DFT results

compound	symmetry	theory	remark	result
Hf4InGa	C2/m	HSE06	-	unit cell volume 252.3 Å³; number of formula units Z 2
BaCu6As2	P4/mmm	r2SCAN	-	unit cell volume 152.2 Å³; number of formula units Z 1
In2GaNAs2	P3m1	r2SCAN	-	unit-cell volume (6 atoms) 131.6 Å³; volume per atom 21.93 Å³
WRu5	P-62m	TM	-	unit cell volume (6 atoms) 83.40 Å³
C8H5ClIN3	Pna21	r²SCAN+rVV10	-	unit cell volume 930.2 Å³; number of formula units Z 4
Pt6Mn5Cu	C2/m	r2SCAN	not the ground state	cell volume V (Z = 2) 358.5 Å³
KAcCu2Sb2	P-3m1	r²SCAN+rVV10	-	volume of the unit cell 166.1 Å³; number of formula units Z 1
NbFeBe4	Cmmm	r2SCAN	-	unit cell volume (12 atoms) 121.6 Å³
η2-AlCu	-	EAM (force field)	-	cell volume V 268.8 Å³; number of formula units Z 10
GeSc2Se2Te2	Imm2	PBE	-	unit cell volume (Z = 2) 371.8 Å³
LuAlBr6	C2	r²SCAN+D3(BJ)-ATM+SOC	-	unit-cell volume 486.0 Å³; number of formula units Z 2
Cs3CdCl5	I4/mcm	PBEsol	-	unit cell volume 1248 Å³; number of formula units Z 4; volume per atom 34.67 Å³
Zn4S3Se	P3m1	LDA	-	cell volume 155.7 Å³; number of formula units Z 1; volume per atom 19.46 Å³
Fe5SiAs	P4/mmm	PBEsol	-	cell volume V 83.17 Å³; number of formula units Z 1
Mo4CoGaS8	F-43m	r2SCAN	-	cell volume V (56 atoms) 972.1 Å³
SiTe2	Fdd2	r2SCAN	-	cell volume 2853 Å³; number of formula units Z 24
InTa3N6	C2/m	r2SCAN	-	unit cell volume 2104 Å³; number of formula units Z 16
TaNi2Al5	I4/mmm	r2SCAN	-	cell volume (16 atoms) 219.7 Å³
K3FeO4	P212121	r²SCAN+U	-	unit cell volume 539.2 Å³; number of atoms in the cell 32; volume per atom 16.85 Å³
BaCaC4N4S4	C2	HSE06	-	cell volume (28 atoms) 568.3 Å³; volume per atom 20.30 Å³
szomolnokite (FeSO4·H2O)	C2/c	PBEsol	-	unit cell volume 362.5 Å³; number of atoms in the cell 36
ZnMnGeO4	Pnma	HSE06	-	unit cell volume (Z = 4) 329.6 Å³
SbB3O6	P63	r²SCAN+rVV10	-	unit cell volume (Z = 2) 335.8 Å³
MgThF6	Fm-3m	PBE0	-	cell volume V (Z = 4) 601.9 Å³; volume per atom 18.81 Å³
Nd2O3	P-3m1	HSE06	-	conventional cell volume 77.05 Å³; number of atoms in the cell 5
NdCrOSe2	C2/m	r2SCAN	-	cell volume V 371.6 Å³; number of formula units Z 4
LuScN2	P3m1	PET-OMat-S (machine-learned potential)	-	unit cell volume 149.8 Å³; number of atoms in the cell 12
YVIr2Al	I-4m2	r²SCAN+rVV10	-	unit cell volume (Z = 2) 176.6 Å³
LuNi2Si3	I4/mmm	r2SCAN	-	cell volume V (24 atoms) 348.2 Å³
SiO2	P213	non-SCC DFTB (tight binding)	-	volume of the conventional unit cell (Z = 8) 339.0 Å³; volume per atom 14.12 Å³
Ti10BC5Si4	P2/m	PET-MAD-S 1.6 (machine-learned potential)	-	volume of the conventional unit cell 251.8 Å³; number of atoms in the cell 20
MgCd2Se2Te	P3m1	PBE	-	conventional cell volume (6 atoms) 186.9 Å³; volume per atom 31.15 Å³